r²SCAN run on CsZnP [P63/mmc] finished: electron band mass = 0.37 m₀